First-principles data

| Compound | Space group | Method | Result |
|---|---|---|---|
| MnNi12Ge3 | P4/mmm, no. 123 | r²SCAN | states at the Fermi level per eV per atom of its element (Mn 3d) 0.19; states at the Fermi level per eV per atom of its element (Ni 3d) 0.71; states at the Fermi level per eV per atom of its element (Ge 4s) 0.032; states at the Fermi level per eV per atom of its element (Ge 4p) 0.15 |
| Ca5Ag4Ga | P4/mmm, no. 123 | r²SCAN | states at the Fermi level per eV per atom of its element (Ca 3d) 0.62; states at the Fermi level per eV per atom of its element (Ag 4d) 0.027; states at the Fermi level per eV per atom of its element (Ga 4s) 0.035; states at the Fermi level per eV per atom of its element (Ga 4p) 0.59 |
| ScNbSb | I4/mmm, no. 139 | r²SCAN | states at the Fermi level per eV per atom of its element (Sc 3d) 0.85; states at the Fermi level per eV per atom of its element (Nb 4d) 0.71; states at the Fermi level per eV per atom of its element (Sb 5s) 0.006; states at the Fermi level per eV per atom of its element (Sb 5p) 0.089 |
| MnFeZn | I4mm, no. 107 | r²SCAN | states at the Fermi level per eV per atom of its element (Mn 3d) 0.25; states at the Fermi level per eV per atom of its element (Fe 3d) 0.61; states at the Fermi level per eV per atom of its element (Zn 3d) 0.010 |
| HfTi2GaC | P4/mmm, no. 123 | r²SCAN | states at the Fermi level per eV per atom of its element (Hf 5d) 0.59; states at the Fermi level per eV per atom of its element (Ti 3d) 0.91; states at the Fermi level per eV per atom of its element (Ga 4s) 0.004; states at the Fermi level per eV per atom of its element (Ga 4p) 0.051; states at the Fermi level per eV per atom of its element (C 2p) 0.042 |
| Pd6BP | R-3, no. 148 | r²SCAN | states at the Fermi level per eV per atom of its element (Pd 4d) 0.34; states at the Fermi level per eV per atom of its element (B 2p) 0.28; states at the Fermi level per eV per atom of its element (P 3p) 0.73 |
| NbCuAl | I4mm | r²SCAN | states at the Fermi level per eV per atom of its element (Nb 4d) 0.86; states at the Fermi level per eV per atom of its element (Cu 3d) 0.092; states at the Fermi level per eV per atom of its element (Al 3p) 0.17 |
| Hf2Cu | C2/m, no. 12 | r²SCAN | states at the Fermi level per eV per atom of its element (Hf 5d) 0.91; states at the Fermi level per eV per atom of its element (Cu 3d) 0.097 |
| CuMnSbS4 | Imma, no. 74 | r²SCAN | states at the Fermi level per eV per atom of its element (Cu 3d) 0.23; states at the Fermi level per eV per atom of its element (Mn 3d) 0.50; states at the Fermi level per eV per atom of its element (Sb 5s) 0.24; states at the Fermi level per eV per atom of its element (Sb 5p) 0.034; states at the Fermi level per eV per atom of its element (S 3p) 0.37 |
| Sr2CaPd3Bi4 | P-4m2 | r2SCAN+rVV10 | states at the Fermi level per eV per atom of its element (Sr 4d) 0.24; states at the Fermi level per eV per atom of its element (Ca 3d) 0.35; states at the Fermi level per eV per atom of its element (Pd 4d) 0.45; states at the Fermi level per eV per atom of its element (Bi 6s) 0.039; states at the Fermi level per eV per atom of its element (Bi 6p) 0.60 |
| RhIrGa4 | I41/amd, no. 141 | r²SCAN | states at the Fermi level per eV per atom of its element (Rh 4d) 0.55; states at the Fermi level per eV per atom of its element (Ir 5d) 0.54; states at the Fermi level per eV per atom of its element (Ga 4s) 0.053; states at the Fermi level per eV per atom of its element (Ga 4p) 0.33 |
| PtIn10Se10 | Pbam | r2SCAN+rVV10 | states at the Fermi level per eV per atom of its element (Pt 5d) 0.001; states at the Fermi level per eV per atom of its element (In 5s) 0.008; states at the Fermi level per eV per atom of its element (In 5p) 0.009; states at the Fermi level per eV per atom of its element (Se 4p) 0.033 |
| Zr2Nb | C2/m, no. 12 | r²SCAN | states at the Fermi level per eV per atom of its element (Zr 4d) 0.99; states at the Fermi level per eV per atom of its element (Nb 4d) 1.29 |
| Mg14NbZn | Amm2, no. 38 | r²SCAN | states at the Fermi level per eV per atom of its element (Nb 4d) 1.16; states at the Fermi level per eV per atom of its element (Zn 3d) 0.006 |
| ordered Rb0.5K0.5HgAs | P-3m1, no. 164 | r2SCAN+rVV10 | states at the Fermi level per eV per atom of its element (Hg 5d) 0.009; states at the Fermi level per eV per atom of its element (As 4s) 0.00; states at the Fermi level per eV per atom of its element (As 4p) 0.082 |
| ScPd2Al2 | C2/m, no. 12 | r²SCAN | states at the Fermi level per eV per atom of its element (Sc 3d) 0.59; states at the Fermi level per eV per atom of its element (Pd 4d) 0.16; states at the Fermi level per eV per atom of its element (Al 3p) 0.31 |
| Rh3VS4 | P-43m, no. 215 | r²SCAN | states at the Fermi level per eV per atom of its element (Rh 4d) 0.49; states at the Fermi level per eV per atom of its element (V 3d) 0.41; states at the Fermi level per eV per atom of its element (S 3p) 0.15 |
| Hf5Si3 | P63/mcm | r²SCAN | states at the Fermi level per eV per atom of its element (Hf 5d) 0.50; states at the Fermi level per eV per atom of its element (Si 3p) 0.071 |
| ordered Hf1.5Zr0.5Rh | P4/mmm, no. 123 | r²SCAN | states at the Fermi level per eV per atom of its element (Hf 5d) 0.69; states at the Fermi level per eV per atom of its element (Zr 4d) 0.65; states at the Fermi level per eV per atom of its element (Rh 4d) 0.39 |
| Au3SnSb2 | I4/mmm, no. 139 | r²SCAN | states at the Fermi level per eV per atom of its element (Au 5d) 0.090; states at the Fermi level per eV per atom of its element (Sn 5s) 0.073; states at the Fermi level per eV per atom of its element (Sn 5p) 0.39; states at the Fermi level per eV per atom of its element (Sb 5s) 0.031; states at the Fermi level per eV per atom of its element (Sb 5p) 0.51 |
| Mg4ZrPd5 | P4/mmm | r²SCAN | states at the Fermi level per eV per atom of its element (Zr 4d) 1.18; states at the Fermi level per eV per atom of its element (Pd 4d) 0.21 |
| LaPtGa2 | Cmcm | r²SCAN | states at the Fermi level per eV per atom of its element (La 5d) 0.81; states at the Fermi level per eV per atom of its element (La 4f) 0.12; states at the Fermi level per eV per atom of its element (Pt 5d) 0.29; states at the Fermi level per eV per atom of its element (Ga 4s) 0.038; states at the Fermi level per eV per atom of its element (Ga 4p) 0.63 |
| BaSrPdIn | R3m, no. 160 | r2SCAN+rVV10 | states at the Fermi level per eV per atom of its element (Ba 5d) 0.81; states at the Fermi level per eV per atom of its element (Sr 4d) 0.60; states at the Fermi level per eV per atom of its element (Pd 4d) 0.20; states at the Fermi level per eV per atom of its element (In 5s) 0.061; states at the Fermi level per eV per atom of its element (In 5p) 1.08 |
| Nb2W3Mo | Cmmm | r²SCAN | states at the Fermi level per eV per atom of its element (Nb 4d) 0.34; states at the Fermi level per eV per atom of its element (W 5d) 0.38; states at the Fermi level per eV per atom of its element (Mo 4d) 0.27 |
| NbRuP | Pnma, no. 62 | r²SCAN | states at the Fermi level per eV per atom of its element (Nb 4d) 0.36; states at the Fermi level per eV per atom of its element (Ru 4d) 0.25; states at the Fermi level per eV per atom of its element (P 3p) 0.033 |
| CuAu6 | R-3m, no. 166 | r²SCAN | states at the Fermi level per eV per atom of its element (Cu 3d) 0.099; states at the Fermi level per eV per atom of its element (Au 5d) 0.081 |
| YbMgAu | Pnma | r²SCAN | states at the Fermi level per eV per atom of its element (Yb 5d) 0.65; states at the Fermi level per eV per atom of its element (Yb 4f) 0.91; states at the Fermi level per eV per atom of its element (Au 5d) 0.049 |
| Mg8CuAu2 | Immm, no. 71 | r²SCAN | states at the Fermi level per eV per atom of its element (Cu 3d) 0.048; states at the Fermi level per eV per atom of its element (Au 5d) 0.028 |
| AlRu2O6 | P321, no. 150 | r²SCAN | states at the Fermi level per eV per atom of its element (Al 3p) 0.008; states at the Fermi level per eV per atom of its element (Ru 4d) 0.51; states at the Fermi level per eV per atom of its element (O 2p) 0.078 |
| La8Te | P-62m | r²SCAN | states at the Fermi level per eV per atom of its element (La 5d) 1.21; states at the Fermi level per eV per atom of its element (La 4f) 0.12; states at the Fermi level per eV per atom of its element (Te 5s) 0.014; states at the Fermi level per eV per atom of its element (Te 5p) 0.14 |
| Tb3Pd7P4 | C2/m, no. 12 | r²SCAN | states at the Fermi level per eV per atom of its element (Tb 5d) 0.41; states at the Fermi level per eV per atom of its element (Pd 4d) 0.48; states at the Fermi level per eV per atom of its element (P 3p) 0.61 |
| YNiAuIn | F-43m, no. 216 | r²SCAN | states at the Fermi level per eV per atom of its element (Y 4d) 0.64; states at the Fermi level per eV per atom of its element (Ni 3d) 0.79; states at the Fermi level per eV per atom of its element (Au 5d) 0.11; states at the Fermi level per eV per atom of its element (In 5s) 0.038; states at the Fermi level per eV per atom of its element (In 5p) 0.48 |